Calculated properties

- ZrO<sub>2</sub> (zirconium oxide) in Pnma: r2SCAN volume of the conventional unit cell 143.3 Å³, number of formula units Z 4
- Rh<sub>2</sub>CdGe<sub>3</sub> in Fmm2: PBE volume of the conventional unit cell 408.5 Å³, number of formula units Z 4, volume per atom 17.02 Å³
- Sc3CdIr4Rh4Al4 in P-43m: SevenNet-0 (machine-learned potential) volume of the conventional unit cell (16 atoms) 244.5 Å³
- ordered Si<sub>0.5</sub>Ge<sub>0.5</sub> in Cc: GFN1-xTB (tight binding) volume of the conventional unit cell 739.6 Å³, number of atoms in the cell 32
- Y2O2(O2) in C2/m: HSE06 volume of the conventional unit cell (12 atoms) 153.7 Å³
- RhZn<sub>2</sub>Al in I-4m2: HSE06 volume of the conventional unit cell 110.6 Å³, number of formula units Z 2
- Mo<sub>4</sub>S<sub>3</sub>Se<sub>2</sub>Te<sub>3</sub> in Pm: PBE+D3(BJ) volume of the conventional unit cell 245.6 Å³, number of formula units Z 1, volume per atom 20.46 Å³
- Pb2Zr2N3Br3 in Pmm2: PBE volume of the conventional unit cell (Z = 1) 253.0 Å³
- Ti<sub>3</sub>TaIn<sub>2</sub> in P-3m1: r2SCAN volume of the conventional unit cell (6 atoms) 109.6 Å³
- La<sub>5</sub>Sn<sub>3</sub> in I4/mcm: r2SCAN volume of the conventional unit cell (Z = 4) 1068 Å³
- Se<sub>3</sub>S in P1: rVV10 volume of the conventional unit cell (4 atoms) 112.7 Å³
- Rb<sub>2</sub>Te<sub>2</sub>Se<sub>3</sub> in C2/m: r2SCAN+rVV10 volume of the conventional unit cell (14 atoms) 501.3 Å³